DFT results

Within r2SCAN, La2Mg3Sn4 [Cmce] is found to have an E_f of -0.57 eV per atom.
A sheet of TeAsI [P21/m] (2 layers) was studied in MACE-MPA-0+D3(BJ) (machine-learned potential), where its cleavage energy equals 0.36 J m-2.
Within r2SCAN+rVV10 shifted to the HSE06 gap, FrAgPS3 [#12] is found to have a refractive index in the long-wavelength limit of 2.13, an electronic dielectric constant of 4.52, a 589 nm refractive index of 2.21, a birefringence Δn at long wavelengths of 0.069, a Δn(589 nm) of 0.081 and an Abbe number of 18.
Within r2SCAN, the Eu3NbO6(010) surface [#14] (terminated by O over O and EuO) is found to have an average surface stress (fxx + fyy)/2 (positive in tension) of 0.7 N/m.
filled skutterudite PrRu4P12 was studied in r2SCAN, where its elastic shear modulus equals 111 GPa, its Young modulus equals 275 GPa, its negative ratio of transverse to axial strain equals 0.24, its calculated density equals 5.77 g/cc, its bulk modulus −V(∂P/∂V) equals 174 GPa and its AU equals 0.00. When PrRu4P12 (Im-3) is measured, the bulk modulus is 207 GPa (filled skutterudite).
sodium tetrathiostannate [#114] (at 300 kelvin) was studied in r2SCAN, where its 50% quantile of the κL-weighted phonon frequency distribution equals 34 cm-1 and its 90% quantile of the κL-weighted phonon frequency distribution equals 149 cm-1.
Within r2SCAN, Hf2Zr4Pb2SnC4 [#187] is found to have an elastic shear modulus of 80 GPa and a Young modulus of 196 GPa.
Within r2SCAN, Zr4N [#221] is found to have an elastic modulus c11 of 208 GPa, an elastic modulus c12 of 102 GPa and an elastic modulus c44 of 89.8 GPa.
the Rb3SmP2S8(10-1) surface [#4] (terminated by Rb over S) was studied in r2SCAN+rVV10 (remark: 4f levels left out), where its average surface stress (fxx + fyy)/2 (positive in tension) equals 0.1 N/m.
Within r2SCAN shifted to the HSE06 gap, CaScAlSiO6 [#14] is found to have an energy at which direct absorption first reaches 1 per micrometre of 7.04 eV, a computed offset of the absorption onset above the band gap of 0.09 eV, an energy at which direct absorption first reaches 10 per micrometre of 7.39 eV, a direct-transition absorption coefficient α(589 nm) of 0.00 per μm and an ideal solar cell efficiency η (thickness L = 0.5 μm, direct absorption) of 0.0 %.
the Au5Ag6Zn(001) surface [#71] (6.0 Å thick film) was studied in PET-OMat-S (machine-learned potential), where its E_surf equals 0.84 J m-2.
the C14H12CdN8S2(011) surface [#2] (terminated by H (out of HN) over H (out of CH), H, C (out of CS) and H, from the bulk band edges) was studied in HSE06, where its E_vac − E_CBM equals 3.30 eV.